DFT results

According to DFT-r2SCAN, LaTiSbO6 in P312 has a net magnetization of 0.00 μB/atom.
At the DFT-r2SCAN level, the (110) surface plane of RbBaYWO6 in P4/nmm shows an E_surf of 1.05 J/m².